DFT-r2SCAN gives hexagonal Ti15Si9C (P6_3mc, #186) a field gradient Vzz (C) of -0.38 ×10²¹ V/m² and a field gradient's asymmetry (C) of 0.00.

DD-PBE0 predicts that Al4C2SSe (I-4) has a computed smallest direct gap of 2.405 eV.